crystal, method, result
Fm-3m LiI(100) on P212121 BaGeO3(001), r2SCAN+rVV10 with HSE06 band edges, valence-band edge of LiI above that of BaGeO3 1.65 eV; conduction-band edge of LiI above that of BaGeO3 1.11 eV
R-3m NaScO2(0001) on F-43m AlAs(110), r2SCAN+rVV10 with HSE06 band edges, valence-band edge of NaScO2 above that of AlAs 0.794 eV; conduction-band edge of NaScO2 above that of AlAs 4.60 eV